PBEsol predicts that BeCdSnSiP4 (I-4) has a lowest q = 0 optical phonon frequency ν_opt (minus sign if imaginary) of 91.07 cm-1, an average high-frequency dielectric constant of 11.37 and a direction-averaged n(0) of 3.371.